Calculated properties

crystal	symmetry	system	method	remark	surface energy γ [J m⁻²]
BiZrO4(010) surface	P-1, #2	-	DFT (r2SCAN)	-	0.81
RbPdCd3	Imma	(101) surface	DFT (r2SCAN)	perhaps lowered by a distortion	0.47
BaCrTeO6(10-1) surface	C2, #5	-	DFT (r2SCAN)	-	0.62
Ca(BrO3)2(011) surface	Fdd2, #43	-	DFT (r2SCAN)	-	0.34